Crystal  Method  Remark  Result
hexagonal Zr(10-10)/hexagonal BeO(10-10) interface  r2SCAN+rVV10  this method failed a lab check: work of separation  work of separation 1.38 J/m²
cubic Ir(110)/cubic BAs(110) interface  r2SCAN+rVV10  this method failed a lab check: work of separation  work of separation 4.14 J/m²
Pm-3n Mo3Si(110) on Pm-3m NdCd(110)  r2SCAN+rVV10  -  work of separation 2.93 J/m²; shortest distance across 2.76 Å; contact potential 0.710 eV
cubic MgAu(110)/monoclinic Co2Al9(001) interface, lattice match 2  r2SCAN+rVV10  -  work of separation 2.01 J/m²; shortest distance across 2.51 Å; contact potential 0.0923 eV
hexagonal TaS2(0001)/rhombohedral LaCuO2(01-12) interface  r2SCAN+rVV10  this method failed a lab check: work of separation  work of separation 0.61 J/m²
α-Cr2O3(0001)/rhombohedral Al2O3(0001) interface  r2SCAN+rVV10  -  work of separation 4.31 J/m²; shortest distance across 1.96 Å; interface dipole -0.478 eV
F-43m ZnTe(100) on I-4m2 KGa3(112)  r2SCAN+rVV10  -  work of separation 0.657 J/m²; shortest distance across 2.45 Å; interface dipole 0.900 eV
cubic TaC(100)/orthorhombic LaScO3(100) interface  r2SCAN+rVV10  this method failed a lab check: work of separation  work of separation 1.91 J/m²